Q: What does r2SCAN give for Pd2Pb2SeS [No. 4] (4 + 4 superlattice)?
A: The mean bond length at the S site for 4-fold coordination is 2.548 Å and the mean bond length at the Se site for 4-fold coordination is 2.628 Å.